Computed values

## monoclinic ZnHg3S4 (Cm)
PBEsol results
unit cell volume (16 atoms): 381.7 Å³

## trigonal AlB2N2Sb (P3m1)
BLYP results
unit cell volume (6 atoms): 72.61 Å³